First-principles data

Cu/diamond(001) contact | r2SCAN with HSE06 band edges (remark: this method failed its lab check) | electron barrier 4.17 eV | hole barrier 1.13 eV; vs lab value: Cu on C (diamond): Schottky barrier for holes 1.5 eV (film, (100) face, 298 to 973 K, B-doped about 1e17 cm-3, I-V thermionic emission fit)
Zr$_{5}$Te$_{4}$/Si(001) contact | r2SCAN with HSE06 band edges (remark: this method failed its lab check) | electron barrier 0.23 eV | hole barrier 0.88 eV
Pt$_{3}$In/diamond(001) contact | r2SCAN with HSE06 band edges (remark: this method failed its lab check) | electron barrier 4.47 eV | hole barrier 0.83 eV
Pd(100) contact to 1L-ZrSe$_{3}$ | r2SCAN+rVV10 with HSE06 band edges (remark: the sheet didn't stay whole; this method failed a lab check: a barrier's change between two contacts, against spectra) | electron barrier 0.391 eV | hole barrier 0.833 eV
ScB$_{2}$/ZnSe(001) contact | r2SCAN with HSE06 band edges (remark: this method failed its lab check) | electron barrier 0.32 eV | hole barrier 1.97 eV
Rh(001) deposited on SiO$_{2}$(110) (rutile structure) | r2SCAN+rVV10 with HSE06 band edges | electron barrier 3.92 eV
MnSi/Si(111) contact, with P segregated at the interface | r2SCAN with HSE06 band edges (remark: this method failed its lab check) | electron barrier 0.23 eV | hole barrier 0.89 eV
TiH$_{2}$/β-Ga$_{2}$O$_{3}$(001) contact | r2SCAN with HSE06 band edges (remark: this method failed its lab check) | electron barrier 0.04 eV | hole barrier 4.14 eV